Computed values

According to DFT (LDA), W2GeSi3 (P4mm) has a unit cell volume of 81.59 Å³, a number of formula units Z of 1 and a volume per atom of 13.60 Å³.
According to DFT-PBEsol, AlSnGaNi2 (P21/m, no. 11) has a conventional cell volume of 148.4 Å³ and a number of atoms in the cell of 10.
At the MACE-MPA-0 (machine-learned potential) level, Ti5NbC2N2 (C2, no. 5) shows a unit cell volume of 235.2 Å³, a number of formula units Z of 2 and a volume per atom of 11.76 Å³.
According to PET-MAD (a learned potential that was trained on r²SCAN), at its own relaxed structure and not DFT's, In3Pd2 (P-3m1, no. 164) has a volume of the conventional unit cell (5 atoms) of 99.65 Å³.
At the PET-MAD-S 1.6 (machine-learned potential) level, aluminum selenide (Cm, no. 8) shows a conventional cell volume of 252.9 Å³, a number of atoms in the cell of 10 and a volume per atom of 25.29 Å³.
At the rMS-RPBEl level, TiZnIn2 (P4/mmm) shows a cell volume V (4 atoms) of 74.45 Å³ and a volume per atom of 18.61 Å³.
At the DFT-PBE level, geversite (platinum diantimonide) shows a volume of the conventional unit cell (12 atoms) of 286.1 Å³ and a volume per atom of 23.84 Å³.
At the MACE-MPA-0 (machine-learned potential) level, GaAsO3 (R3m, no. 160) shows a unit cell volume (hexagonal axes) of 200.2 Å³ and a number of atoms in the cell of 15.
According to r²SCAN+D3(BJ), γ-indium monoselenide (R3m, no. 160) has a volume of the unit cell (hexagonal axes, 12 atoms) of 354.8 Å³ and a volume per atom of 29.57 Å³.
According to DFT (r2SCAN), GaIn2Ni3Fe3Nb3 (Imm2, no. 44) has a conventional cell volume (Z = 2) of 341.8 Å³.
At the DFT-PBE level, Rb5Ag2F8 (Immm) shows a unit cell volume of 690.6 Å³ and a number of atoms in the cell of 30.
According to AM05, Ti2Na2AgKO6 (C2, no. 5) has a unit cell volume (24 atoms) of 338.1 Å³.
According to hybrid DFT (HSE06), SrCaZr2N4 (P4mm) has a cell volume V of 131.4 Å³ and a number of formula units Z of 1.
According to PET-OMAD-S (machine-learned potential), Sc5GaN6 (P4/mmm) has a volume of the unit cell (12 atoms) of 130.8 Å³.
At the DFT (r2SCAN) level, magnesium nitride (R3m, no. 160) shows a unit-cell volume (hexagonal axes) of 188.4 Å³ and a number of atoms in the cell of 15.
According to DFT (LDA), rhodium metal has a unit cell volume (4 atoms) of 53.22 Å³ and a volume per atom of 13.31 Å³.
According to DFT (r2SCAN), Zr4MnCu (P4/mcc) has a cell volume V (12 atoms) of 233.8 Å³.
According to DFT-PBEsol, Pt2PdCo5 (R3m, no. 160) has a cell volume (hexagonal axes) of 298.1 Å³ and a number of formula units Z of 3.
At the DFT (r2SCAN) level, CoPdNi2N (P4/mmm) (remark: not the ground state; doubtful) shows a unit cell volume (5 atoms) of 53.93 Å³.
At the r²SCAN+rVV10 level, AgCuI2 (Pmn21) shows a unit cell volume (8 atoms) of 242.4 Å³ and a volume per atom of 30.30 Å³.
At the DFT-PBEsol level, LuLa3S4F4 (Imm2, no. 44) shows a cell volume of 434.5 Å³, a number of formula units Z of 2 and a volume per atom of 18.11 Å³.
At the DFT (r2SCAN) level, Zn4CdSe4Te (Imm2, no. 44) shows a unit cell volume of 499.5 Å³ and a number of formula units Z of 2.
According to DFT (r2SCAN), PrCoSi (P4/nmm) has a volume of the unit cell (Z = 2) of 116.9 Å³ and a volume per atom of 19.49 Å³.
According to DFT-PBE, IrO2 (P42/mnm) has a unit cell volume of 65.07 Å³, a number of formula units Z of 2 and a volume per atom of 10.84 Å³.